Computed values

Task: estimate the PBE+U result for trigonal Ba3CoSi2O8 (P-3m1).
Answer: unit cell volume 203.8 Å³ and number of formula units Z 1

Q: What does DFT-r2SCAN give for rhombohedral VCrC2 (R-3m)?
A: The conventional cell volume (hexagonal axes, 12 atoms) is 106.6 Å³ and the volume per atom is 8.880 Å³.